DFT results

cubic ordered Sn0.5Si0.5O2 (F-43m) was studied in DFT (PBEsol), where its unit cell volume equals 537.5 Å³, its number of atoms in the cell equals 24 and its volume per atom equals 22.40 Å³.
tetragonal Cs2SnO2F2 (I4/mmm) was studied in r2SCAN+rVV10, where its cell volume V equals 255.8 Å³ and its number of formula units Z equals 2.
Ba2Mn2Bi2O (P63/mmc) was studied in r2SCAN meta-GGA, where its cell volume V (Z = 2) equals 404.6 Å³.
hexagonal HfZrCu2Ga2 (P-6m2) was studied in BEEF-vdW, where its conventional cell volume equals 200.4 Å³ and its number of formula units Z equals 2.